Simulation summary

Q: What does DFT-r2SCAN give for matlockite (PbClF) (P4/nmm)?
A: The % change in a per 1% change in cell volume is 0.24 and the percent c-axis strain at 1% volumetric strain is 0.53.